* Li₂NbPO₆ (R-3): r2SCAN+D3(BJ)-ATM conventional cell volume (hexagonal axes) 264.0 Å³, number of atoms in the cell 30
* AlIn₂GaO₆ (R3): GGA-PBE volume of the conventional unit cell (hexagonal axes) 330.4 Å³, number of formula units Z 3
* HfZrN₂O (I4mm): GGA-PBEsol cell volume (10 atoms) 173.1 Å³
* AgHg₂GaTe₄ (I-42m): PBEsol+D3 unit-cell volume (16 atoms) 496.3 Å³
* Pt₈Li (I4/mmm): HSE06 hybrid DFT volume of the conventional unit cell 264.0 Å³, number of atoms in the cell 18
* La₄AsP₂O (Cmcm): r2SCAN+rVV10 cell volume (Z = 4) 848.0 Å³
* ordered LiI₀.₅Br₀.₅ (I-42d): GGA-PBEsol unit cell volume (16 atoms) 446.9 Å³, volume per atom 27.93 Å³
* IrAsTe (Pmn2₁): MACE-MPA-0 (machine-learned potential) unit-cell volume 126.4 Å³, number of formula units Z 2